| compound | space group | system | method | remark | result |
|---|---|---|---|---|---|
| Cl2 P2 Ti1 Zr1 | Pm, monoclinic | free-standing 2D crystal, N = 3 layers | rVV10 | - | cleaving energy 0.38 J/m^2 |
| ScGaN2 | P3m1 | +2% biaxial strain in the (0001) plane | DFT (PBE) | - | direction-averaged hole mass m_h (harmonic mean) 1.163 m0; strain energy per atom 6.995 meV atom⁻¹; ⟨σ_∥⟩ (tension positive) 4.199 GPa |
| BAsO3 | R3c | - | hybrid DFT (HSE06) | - | calculated band gap 5.45 eV |
| InGa3As4 | P-4m2 | - | GFN1-xTB (tight binding) | - | average volume per atom 24.3 Å3/atom |
| CaAl2As2 | P63/mmc | - | DD-RSH-CAM with spin-orbit coupling | - | calculated E_g^dir − E_g (DD-RSH-CAM) 1.07 eV |
| wurtzite GaN | P63mc | +1.6% biaxial strain in the (11-20) plane | GFN1-xTB (tight binding) | - | strain energy per atom 4.037 meV atom⁻¹; ⟨σ_∥⟩ (tension positive) 3.057 GPa |
| ordered Cs0.5Rb0.5H | R-3m, rhombohedral | - | r2SCAN+rVV10 | - | average volume per atom 28.6 Å3/atom |
| B6 Ge1 Na1 P1 | Amm2, orthorhombic | - | DFT (r2SCAN) | - | net magnetization 0.00 μB/atom |
| rhodium(III) sulfide (Rh2S3) | P21/m, monoclinic | temperature: 300 | Boltzmann equation in PET-MAD, on a structure that the potential relaxed and DFT didn't | - | relative weight of the Wigner coherence term in κ_lat at 300 K (BTE with an ML interatomic potential) 2 %; Γ_4ph/Γ_total of heat-carrying modes (300 K, BTE, ML potential) 5 %; phonon mean-free-path at a normalised accumulated thermal conductivity of 0.5 at 300 K (Peierls–Boltzmann equation, ML interatomic potential) 21.2 nm |
| silver iridium niobium sulfide (Ag2IrNbS4) | R3m, rhombohedral | - | r2SCAN+rVV10, averaged at 300 K | - | mean hole effective mass m_h* 0.62 m0 |
| lithium barium bromide (LiBaBr3) | Cmcm, orthorhombic | - | AFQMC on cohesion (with the RPA's size correction) | - | atomisation energy per atom calculated with AFQMC 3.80 eV atom⁻¹; correlation share of E_coh 25 % |
| Li2BN2 | Immm | - | DFT (r2SCAN) | - | net magnetization 0.00 μB/atom |
| Cs3Zn4Sb5O18 | P321 | - | r2SCAN+rVV10 | - | density 4.97 g/cm³; formation energy ΔE_cp relative to the most competing phases 48 meV atom⁻¹; crystal binding energy relative to isolated atoms 4.17 eV atom⁻¹ |
| S2 Te4 W3 | - | free-standing 2D crystal | DFT (PBEsol) | - | formation enthalpy -0.35 eV atom⁻¹ |
| lutetium aluminum nitride (LuAlN2) | P4/mmm, tetragonal | in the ScAlN2 lattice | DFT (PBEsol) | - | G_H 217.4 GPa; Young's modulus E in the Hill approximation 534.0 GPa; elastic stiffness coefficient c11 617.0 GPa; elastic stiffness coefficient c12 228.3 GPa; elastic stiffness coefficient c13 150.3 GPa |
| YAgSn | P63mc | - | PET-OMAD-S (machine-learned potential) | - | formation enthalpy -0.68 eV atom⁻¹ |
| Zn(NH3)CN2 | P212121, orthorhombic | - | r2SCAN+rVV10 | - | rigidity modulus 10.5 GPa; E 27.5 GPa |
| cesium manganese fluoride (Cs4Mn3F12) | Cmmm, orthorhombic | - | r2SCAN+U | the magnetic order is undecided | highest magnetic moment on any atom 4.21 μ_B; J_s 0.00 T |
| ordered W0.5Mo0.5O2 | Cmmm, orthorhombic | (010) slab, 7.0 Å thick film | PET-OMAD-S (machine-learned potential) | - | surface energy γ 1.41 J/m^2 |
| titanium cobalt antimonide (TiCoSb) | R3m, rhombohedral | point defect Te_Sb, 1 in every 8, with -2% equibiaxial strain parallel to (111) in the ordered crystal's frame | DFT (LDA) | doubtful | cell spin magnetic moment 0.369 μ_B; highest spin moment of any atom 0.042 μ_B |
| Hg2 Mo1 P2 S2 | P3m1, trigonal | - | r2SCAN+rVV10 | - | formation enthalpy -0.39 eV atom⁻¹ |
| HgZr2N2Se2 | P-3m1 | - | DFT (r2SCAN) | - | net magnetization 0.00 μB/atom |
| PoCl4 | I41/amd | - | DFT (LDA) | - | absorption length at 30.4 nm (TDDFT) 128.1 nm; absorption length at 58.4 nm (TDDFT) 11.6 nm; reflectivity at 30.4 nm (TDDFT) 0.25 %; reflectivity at 58.4 nm (TDDFT) 9.3 %; optical penetration depth at 30.4 nm divided by that at 58.4 nm 11.0 |
| Br2 Cu1 O2 Pb2 | P21/m, monoclinic | - | r2SCAN+rVV10 | - | highest magnetic moment on any atom 0.53 μ_B; J_s 0.00 T; FM stabilisation energy against the most favourable competing order -121 meV per magnetic atom |